Simulation summary

| Compound | Symmetry | Theory | Remark | Highest optical phonon frequency at Γ [1/cm] |
|---|---|---|---|---|
| RuAl | P-6m2 | r2SCAN meta-GGA | without LO-TO splitting | 391 |
| Li$_{3}$ClF$_{6}$ | Cm, #8 | HSE06 hybrid DFT | without LO-TO splitting | 710 |
| LiCu$_{2}$Al | Fm$\bar{3}$m, #225 | DFT (PBEsol) | without LO-TO splitting | 442 |
| Li$_{2}$SrSnS$_{4}$ | I$\bar{4}$2m, #121 | r2SCAN meta-GGA | without LO-TO splitting | 365 |